Crystal  Space group  Method  Result
Pd6AuIn2  C2/m  DFT (r2SCAN)  cell volume V 293.7 Å³; number of atoms in the cell 18
trigonal Y₃Se₂S  No. 164  DFT (r2SCAN)  cell volume V (6 atoms) 137.6 Å³
orthorhombic Ta₃Ir₂NiZnAl₂  No. 38  vdW-DF-cx  cell volume V (18 atoms) 269.1 Å³
tetragonal MnCoZn₂  No. 139  PET-OMat-S (machine-learned potential)  cell volume V (Z = 2) 103.6 Å³
ScMn₂ Laves phase  -  optB88-vdW  cell volume V 165.5 Å³; number of formula units Z 4; volume per atom 13.79 Å³
cubic Ba₃BiO  No. 221  DFT-PBEsol  cell volume V (5 atoms) 154.5 Å³
orthorhombic PdPbSe  No. 29  MACE-MPA-0 (machine-learned potential)  cell volume V (12 atoms) 279.0 Å³
rocksalt tin selenide  -  DFT-PBE  cell volume V 222.3 Å³; number of formula units Z 4
orthorhombic TiVO₄  No. 65  MACE-MPA-0 (machine-learned potential)  cell volume V 127.0 Å³; number of formula units Z 2; volume per atom 10.58 Å³
tetragonal KLi₂AgI₄  No. 121  r2SCAN+rVV10  cell volume V (16 atoms) 542.6 Å³; volume per atom 33.91 Å³
CaSbO3  C2/m  DFT (r2SCAN)  cell volume V (Z = 4) 270.9 Å³
trigonal HfNbSe₄  No. 164  optB88-vdW  cell volume V (Z = 2) 293.7 Å³
monoclinic NaAlAs  No. 12  DFT (LDA)  cell volume V (12 atoms) 253.7 Å³
defect chalcopyrite mercury gallium selenide  -  MS2  cell volume V 363.2 Å³; number of formula units Z 2
trigonal In₃AlSe₄  No. 156  MACE-MPA-0+D3(BJ) (machine-learned potential)  cell volume V 230.5 Å³; number of formula units Z 1
zinc-blende SiGe  F-43m  DFT (r2SCAN)  cell volume V 170.4 Å³; number of formula units Z 4
rhombohedral Ti₂Fe₃OsSi₂  No. 160  DFT (r2SCAN)  cell volume V (hexagonal axes) 285.8 Å³; number of atoms in the cell 24; volume per atom 11.91 Å³
tetragonal Ag₂InBSe₄  No. 82  hybrid DFT (HSE06)  cell volume V 376.1 Å³; number of formula units Z 2; volume per atom 23.51 Å³
monoclinic CaZnHf₂N₄  No. 10  DFT (r2SCAN)  cell volume V 603.4 Å³; number of formula units Z 6; volume per atom 12.57 Å³
hexagonal LiCo₃Ge₂  No. 191  DFT (r2SCAN)  cell volume V (6 atoms) 83.22 Å³
monoclinic Ru₄NiGe₅  No. 12  DFT (r2SCAN)  cell volume V 270.3 Å³; number of atoms in the cell 20
monoclinic AgCuSb₂S₄  No. 15  r2SCAN+D4  cell volume V 721.6 Å³; number of formula units Z 4; volume per atom 22.55 Å³
D019 Fe₃Ge  -  DFT (r2SCAN)  cell volume V (Z = 2) 98.08 Å³; volume per atom 12.26 Å³
monoclinic MnSnNi₁₀  No. 12  r2SCAN+rVV10  cell volume V (24 atoms) 271.8 Å³
RbSbF6  Fm-3m  hybrid DFT (HSE06)  cell volume V (Z = 4) 841.0 Å³; volume per atom 26.28 Å³
tetragonal Pt₄AgAuIn₂  No. 123  DFT (LDA)  cell volume V (Z = 1) 127.6 Å³
hexagonal MnZn₂  No. 191  DFT-PBE  cell volume V (Z = 1) 42.42 Å³
cubic calcium carbide  No. 205  hybrid DFT (HSE06)  cell volume V 199.1 Å³; number of formula units Z 4
orthorhombic Rb₄Ge(P₂Se₆)₂  No. 29  DFT-PBEsol  cell volume V (Z = 4) 2495 Å³
Hf2CdN  Cmcm  r2SCAN+rVV10  cell volume V (Z = 4) 259.0 Å³
orthorhombic WZrTi₂N₂  No. 38  PET-OMAD-S (machine-learned potential)  cell volume V 153.9 Å³; number of atoms in the cell 12
rhombohedral K₄ZnP₂  No. 166  DFT (r2SCAN)  cell volume V (hexagonal axes, Z = 3) 717.1 Å³; volume per atom 34.15 Å³